When Co4 Mn1 Sb1 Sn3 Ti3 (P-43m) is calculated with DFT (r2SCAN), the net magnetic moment is 0.07 μB per atom.
We ran DFT (r2SCAN) on Au1 La1 O1 Te1 (Cmme) and found that its hole mass (along a) is 0.22 m_e, its hole mass (along b) is 0.33 m_e and its hole mass (along c) is 1.8 m_e.
We ran r2SCAN+rVV10 on ZrSe2 (P63mc) and found that its elastic constant (C11) is 116 GPa, its elastic constant (C12) is 25.1 GPa, its elastic constant (C13) is 9.3 GPa, its elastic constant (C33) is 35.2 GPa and its elastic constant (C44) is 6.9 GPa.
When chalcopyrite AgInS2 is calculated with r2SCAN-L, the computed smallest direct gap is 0.706 eV. Experimentally, it has a band gap of 1.9 eV (chalcopyrite, 298 K, low-temperature form).
We ran r2SCAN+rVV10 on Au1 Ca1 Se1 Te2 Y1 (Cmcm) and found that its nearest neighbours (Au–Se) is 2.67 Å, its nearest neighbours (Au–Te) is 2.73 Å, its nearest neighbours (Y–Se) is 2.96 Å and its nearest neighbours (Ca–Se) is 3.01 Å.
We ran DFT (r2SCAN) on kalsilite (KAlSiO4) (P6_3) and found that its electron mass (in the ab plane) is 0.50 m_e and its electron mass (along c) is 0.51 m_e.
We ran r2SCAN+U on B1 F6 In1 Mn1 (C2) (remark: has imaginary modes) and found that its most imaginary phonon frequency is -20 cm-1, its highest phonon frequency is 1113 cm-1 and its highest longitudinal phonon frequency at gamma is 1106 cm-1.
When Br3 Cd1 Hg1 (C2/m) is calculated with r2SCAN+rVV10 shifted to the HSE06 gap, the onset of direct absorption at 1 per μm is 3.57 eV, the computed onset above band gap is 0.05 eV, the onset of direct absorption at 10 per μm is 3.83 eV, the direct absorption at 589 nm is 0.00 per μm and the efficiency of an ideal solar cell 0.5 μm thick by direct absorption is 1.0 %.
We ran DFT (r2SCAN) on molybdomenite (PbSeO3) and found that its electrons per atom (filled shells, Pb 6s) is 1.9, its band centre from the valence band top (filled shells, Pb 6s) is -5.57 eV, its electrons per atom (filled shells, Pb 6p) is 0.9, its band centre from the valence band top (filled shells, Pb 6p) is -3.28 eV, its electrons per atom (filled shells, Se 4p) is 2.1 and its band centre from the valence band top (filled shells, Se 4p) is -5.05 eV.
When As1 Sb3 Te6 (P2_1/m) is calculated with r2SCAN+D4, the exfoliation energy is 26.8 meV/Å², the depth of a free layer's highest filled level below the vacuum's is 4.574 eV, the net moment of a free layer is 0 μB per nm², the computed excess of a free layer's least direct gap over its band gap is 0.19 eV and the computed excess of a free layer's band gap over the crystal's is 0.20 eV.
We ran r2SCAN+rVV10 on LaAlTe2 (Pm) and found that its rms displacement along one axis at 0 K (La) is 0.035 Å, its rms displacement along one axis at 0 K (Al) is 0.060 Å and its rms displacement along one axis at 0 K (Te) is 0.038 Å.
When Sc2 Te3 (P2_1/m) is calculated with HSE06 with spin–orbit coupling, the undoped conductivity over relaxation time (300 K) is 4e-05 ×10¹⁸ per Ω m s, the undoped conductivity over relaxation time (600 K) is 0.031 ×10¹⁸ per Ω m s and the undoped conductivity over relaxation time (900 K) is 0.36 ×10¹⁸ per Ω m s.